[r2SCAN+rVV10 shifted to the HSE06 gap] BaLaSe2F (#129): refractive index at 589 nm (across c) = 2.38, refractive index at 589 nm (along c) = 2.54
[r2SCAN+rVV10 with HSE06 band edges] Sr2MgBiSb (Cmc21), interstitial H: transition level above valence band (+1/-1) = 0.32 eV, transition level below conduction band (+1/-1) = 0.85 eV
[rev-vdW-DF2] SrRh4Si3 (#123), neutral Sr interstitial (Sr_i), 32 atoms per supercell, pure elements as reference (remark: doubtful: it includes the strain energy of another functional's geometry): formation energy = 4.9 eV
[PET-MAD-S 1.6 (machine-learned potential)] Ga4NP3 (#25): lowest optical phonon at the zone centre (negative if imaginary) = 97.38 cm⁻¹
[r2SCAN] K3Ag2PdF9 (P-3m1): field gradient Vzz (Ag) = -0.129 ×10²¹ V/m², field gradient's asymmetry (Ag) = 0.00
[SevenNet-l3i5 (machine-learned potential)] La2Ag2Al3 (C2/m), Si substituting for Al (5-fold site), 1 in 12: substitution energy = -0.1 eV
[r2SCAN+rVV10] a-Ge19Si44Te37 (remark: a learned potential made the glass): harmonic heat capacity (100 K) = 0.194 J/(g K), harmonic heat capacity (150 K) = 0.243 J/(g K), harmonic heat capacity (200 K) = 0.274 J/(g K), harmonic heat capacity (250 K) = 0.293 J/(g K), harmonic heat capacity (300 K) = 0.305 J/(g K), harmonic heat capacity (400 K) = 0.319 J/(g K)
[r2SCAN+rVV10 with HSE06 band edges] monoclinic SrBi2O4 (100)/rhombohedral PrAlO3 (10-14) heterostructure, coincidence cell 2 (remark: 4f levels left out): valence offset (film less substrate) = 1.71 eV, conduction offset (film less substrate) = -0.205 eV
[r2SCAN] Sr3AgAl4 (#59): wavelength (dip in reflectance) = 430 nm, reflectance (dip in reflectance) = 48 %
[r2SCAN with HSE06 band edges] TaRu contact on Ga2AsP (001) (remark: this method failed its lab check): electron barrier = 1.16 eV, hole barrier = 0.65 eV
[PBEsol] CaSe2 (#63): volume = 26 Å³/atom
[r2SCAN+rVV10 with HSE06 band edges] RbYS2 (R-3m), P on S's site: transition level above valence band (+3/+2) = 0.42 eV, transition level below conduction band (+3/+2) = 2.85 eV, transition level above valence band (+2/+1) = 0.63 eV, transition level below conduction band (+2/+1) = 2.63 eV, transition level above valence band (+1/0) = 0.79 eV, transition level below conduction band (+1/0) = 2.48 eV